DFT results

Formula & Symmetry & Case & Method & Result \\
\hline
Mg$_2$Zn$_3$SeS$_4$ & No. 119 & F substitutional on S, 4f site at (0, 0.5, 0.64), at the chemical potential limit giving the lowest defect formation energy & r2SCAN with HSE06 band edges & formation energy with the Fermi level at midgap 1.04 eV \\
LaCoTcO$_6$ & No. 149 & - & r2SCAN+U & formation energy relative to the convex hull 79 meV per atom; calculated density 5.74 g/cm3 \\